Simulation summary

At the DFT (r2SCAN) level, B4 Mn2 Ta1 in Immm shows a formation energy from the elements of -0.60 eV atom⁻¹.
At the DFT (r2SCAN) level, Ba5(O2)4(OH)2 in C2 shows a formation energy from the elements of -2.03 eV atom⁻¹.
At the DFT (r2SCAN) level, Ba2Hg2InSn in P-6m2 shows a formation energy from the elements of -0.62 eV atom⁻¹.
According to r2SCAN+rVV10, Gd1 Rb1 S2 in R-3m has a formation energy from the elements of -2.14 eV atom⁻¹.
According to DFT (r2SCAN), Mg3 Tm1 in Fm-3m has a formation energy from the elements of -0.06 eV atom⁻¹.
At the DFT (r2SCAN) level, Cu1 Si2 Sr2 Zn1 in P-6m2 shows a formation energy from the elements of -0.46 eV atom⁻¹.
According to DFT (PBE), B1 Be1 Hf1 in P-6m2 has a formation energy from the elements of -0.61 eV atom⁻¹.
At the r2SCAN+rVV10 level, Bi3 Lu4 in I-43d shows a formation energy from the elements of -0.72 eV atom⁻¹.